DFT results

formula  symmetry  case  functional  unpaired electron count excluding 4f shells at charge +2  unpaired electron count excluding 4f shells at charge +1
AlLiK2P2  Ibam  lithium-site thulium  r2SCAN with HSE06 band edges  0.00  1